## Al3InP4 [Pmm2, no. 25]
DFT (r2SCAN) results
volume of the unit cell: 173.7 Å³
number of atoms in the cell: 8

## β-HGaO2
PET-OMat-S (machine-learned potential) results
volume of the unit cell (Z = 2): 66.21 Å³
volume per atom: 8.276 Å³

## Sc2CuO4 [I4/mmm]
MACE-MPA-0 (machine-learned potential) results
conventional cell volume: 152.9 Å³
number of atoms in the cell: 14

## Ga3Ag6La2 [P-62m, no. 189]
DFT (r2SCAN) results
cell volume V: 235.6 Å³
number of formula units Z: 1
volume per atom: 21.42 Å³

## InTlBr3 [R3, no. 146]
DFT (PBEsol) results
unit-cell volume (hexagonal axes): 1060 Å³
number of formula units Z: 6

## Nb3Sn2 [P4/mbm]
PET-OMat-S (machine-learned potential) results
unit cell volume (10 atoms): 201.9 Å³

## Mg3InGaO6 [R3m]
MACE-MPA-0 (machine-learned potential) results
volume of the unit cell (hexagonal axes): 402.7 Å³
number of atoms in the cell: 33

## Bi2Ti3O9 [P3c1]
r²SCANh results
unit cell volume (Z = 2): 352.5 Å³

## perovskite TiYO3
HSEsol results
unit-cell volume (20 atoms): 224.4 Å³

## MgCd5Te6 [C222]
DFT (PBEsol) results
volume of the conventional unit cell (24 atoms): 816.5 Å³

## Pt3Ti3GeSi2 [Imm2, no. 44]
DFT (PBEsol) results
unit cell volume: 302.9 Å³
number of atoms in the cell: 18

## Zn4AuRh3 [Pmmm, no. 47]
DFT (r2SCAN) results
volume of the conventional unit cell: 110.2 Å³
number of formula units Z: 1